Calculated properties

## U2IrC2 [I4/mmm]
DFT (r2SCAN) results
elastic stiffness C11: 233 GPa
elastic stiffness C12: 172 GPa
elastic stiffness C13: 104 GPa
elastic stiffness C33: 411 GPa
elastic stiffness C44: 44.9 GPa
elastic stiffness C66: 87.9 GPa

## cubic NpYRb2O6 [Fm-3m, No. 225]
DFT (r2SCAN) results
elastic stiffness C11: 230 GPa
elastic stiffness C12: 54.2 GPa
elastic stiffness C44: 52.3 GPa

## monoclinic Hf2Sc2N3 [C2/m, No. 12]
DFT (r2SCAN) results
elastic stiffness C44: 134 GPa
elastic stiffness C55: 105 GPa
elastic stiffness C66: 147 GPa
elastic stiffness C15: 7.1 GPa
elastic stiffness C25: -1.2 GPa
elastic stiffness C35: -25.7 GPa

## monoclinic NiMo [P21/m, No. 11]
DFT (r2SCAN) results
elastic stiffness C46: -25.3 GPa